According to r2SCAN+rVV10, Ac₂TeS₂ [#164] has a magnetic moment of 0.0 μ_B/atom.